First-principles data

Crystal; Space group; Functional; Result
Cd2GeI6; R-3m, No. 166; optB86b-vdW; cell volume (hexagonal axes, Z = 3) 966.6 Å³
Ag2PbGeTe4; Ama2, No. 40; PET-OMat-S (machine-learned potential); "cell volume 1043 Å³; number of formula units Z 4"
Ta2FeGe6; Immm, No. 71; r2SCAN; cell volume (Z = 2) 279.0 Å³
Hg3CdTe4; P-43m, No. 215; r2SCAN+rVV10; "cell volume 277.8 Å³; number of formula units Z 1"
RbK2Cu3P2; R-3m; PBEsol; "cell volume (hexagonal axes, 24 atoms) 550.2 Å³; volume per atom 22.93 Å³"
NaMgSb; P4/nmm; r2SCAN; "cell volume (Z = 2) 164.3 Å³; volume per atom 27.38 Å³"
GaAlO3; R-3, No. 148; PBE; cell volume (hexagonal axes, Z = 6) 282.5 Å³
Sb2SO6; C2/c; r2SCAN; "cell volume 513.2 Å³; number of formula units Z 4"
BiSb3Se2Te2S2; Cm; PBE+D3(BJ); "cell volume (20 atoms) 561.7 Å³; volume per atom 28.09 Å³"
BaLaAgO4; I4mm, No. 107; r2SCAN; "cell volume 217.5 Å³; number of atoms in the cell 14"
Ag8BiRh7S16; Cm, No. 8; HSEsol; "cell volume 1245 Å³; number of formula units Z 2"
RbIF; I4/mmm, No. 139; r2SCAN+SOC; "cell volume 366.2 Å³; number of atoms in the cell 12; volume per atom 30.52 Å³"
Ca2CdAsSb; Cmc21; PBEsol; cell volume (20 atoms) 538.2 Å³
Cs2MnGeCl6; Amm2, No. 38; r2SCAN+rVV10; "cell volume 556.4 Å³; number of atoms in the cell 20"
HfRh6SiP3; P-6, No. 174; r2SCAN; "cell volume 155.0 Å³; number of formula units Z 1; volume per atom 14.09 Å³"
UB4; P4/mbm, No. 127; revPBE+D3; "cell volume 188.0 Å³; number of formula units Z 4"
EuAg4Sn; F-43m, No. 216; PET-OMat-S (machine-learned potential); "cell volume 522.6 Å³; number of atoms in the cell 24; volume per atom 21.77 Å³"
CsVSe2O6; Cc; PBE+U; "cell volume 756.4 Å³; number of formula units Z 4; volume per atom 18.91 Å³"
Na2YBiTe4; P2/m, No. 10; HSE06; cell volume (8 atoms) 257.9 Å³
scheelite-type LiScF4; -; r2SCAN; "cell volume 248.4 Å³; number of atoms in the cell 24"
AgGe2As3; Cmc21, No. 36; r2SCAN+D4; "cell volume 566.4 Å³; number of formula units Z 4; volume per atom 23.60 Å³"
Tl2BaCd2O4; C2/m; HSE06; "cell volume (18 atoms) 375.8 Å³; volume per atom 20.88 Å³"
SnSeS; P2/m, No. 10; r2SCAN; "cell volume 153.9 Å³; number of formula units Z 2"
NaSrHfBiO6; F-43m, No. 216; PET-OMAD-S+D3(BJ) (machine-learned potential); "cell volume 544.6 Å³; number of formula units Z 4; volume per atom 13.62 Å³"